According to r2SCAN+U, CrMoF6 (R-3) has an elastic tensor component C$_{15}$ of -9.7 GPa.